Crystal; Symmetry; System; Method; Density of states N(E) averaged over approximately EF ± 0.4 eV [states/eV per atom]
monoclinic molybdenum telluride (MoTe2); P2_1/m; pressurized to 2 GPa; optPBE-vdW; 0.382